Computed values

r2SCAN+rVV10 predicts that orthorhombic RbAgHfTe3 (Cmcm) has a unit-cell volume (24 atoms) of 746.4 Å³. r2SCAN predicts that Sr3In11 (Immm) has a unit-cell volume (28 atoms) of 796.6 Å³. r2SCAN gives monoclinic Y4STe5 (C2/m) a unit-cell volume of 664.3 Å³ and a number of formula units Z of 2. MACE-MPA-0 (machine-learned potential) gives cubic GaB3P4 (P-43m) a unit-cell volume (8 atoms) of 107.7 Å³. r2SCAN+rVV10 predicts that cubic Ba3PbSe4 (Pm-3m) has a unit-cell volume of 274.7 Å³ and a number of atoms in the cell of 8. MACE-MPA-0 (machine-learned potential) gives hcp Nb (P6_3/mmc) a unit-cell volume (2 atoms) of 37.60 Å³ and a volume per atom of 18.80 Å³. PET-MAD-S 1.6+D3(BJ) (machine-learned potential) gives cotunnite HfO2 (Pnma) a unit-cell volume (Z = 4) of 118.0 Å³. PBE predicts that hcp Cd has a unit-cell volume (2 atoms) of 44.32 Å³ and a volume per atom of 22.16 Å³. PET-OMat-S+D3(BJ) (machine-learned potential) predicts that monoclinic AlInSe4 (C2/m) has a unit-cell volume of 572.8 Å³ and a number of formula units Z of 4. r2SCAN+rVV10 gives orthorhombic CuNiCrS4 (I222) a unit-cell volume of 262.3 Å³ and a number of atoms in the cell of 14. r2SCAN+rVV10 gives trigonal In2Se3 (P-3m1) a unit-cell volume (Z = 1) of 129.3 Å³. PBE+D3 gives InSn (Pm-3m) a unit-cell volume (Z = 1) of 54.53 Å³. HSE06+D3(BJ) predicts that 2H-TaS2 (P63/mmc) has a unit-cell volume of 107.7 Å³, a number of atoms in the cell of 6 and a volume per atom of 17.96 Å³. LDA gives Heusler MgNi2In a unit-cell volume (Z = 4) of 217.4 Å³. r2SCAN gives tetragonal La2PdAu3In4 (P-4m2) a unit-cell volume of 238.6 Å³ and a number of formula units Z of 1. r2SCAN predicts that TlSc11Al12N24 (Pm) has a unit-cell volume of 590.4 Å³ and a number of atoms in the cell of 48.